First-principles data

| formula | symmetry | method | result |
|---|---|---|---|
| Mg7ZnGe4 | P-43m | SCAN | unit-cell volume (12 atoms) 249.9 Å³ |
| NaLiCuPS₄ | I4̄, #82 | DFT (r2SCAN) | unit-cell volume 313.4 Å³; number of atoms in the cell 16; volume per atom 19.59 Å³ |
| Na3As-type Li₃P | - | DFT (LDA) | cell volume V (8 atoms) 109.6 Å³ |
| Ca₂Rh₄GeAs₃ | P4̄m2, #115 | DFT (r2SCAN) | unit cell volume (Z = 1) 177.4 Å³; volume per atom 17.74 Å³ |